Simulation summary

Nb$_4$Si in P4bm by r²SCAN -> cell volume 1372 Å³, number of formula units Z 16, volume per atom 17.15 Å³
LaZnSi in P4/nmm by PBEsol -> cell volume 132.1 Å³, number of formula units Z 2
B1 ZrN by LDA -> cell volume 93.20 Å³, number of atoms in the cell 8, volume per atom 11.65 Å³
CoP$_2$ in P2$_1$/c by PBE -> cell volume (Z = 4) 157.1 Å³, volume per atom 13.09 Å³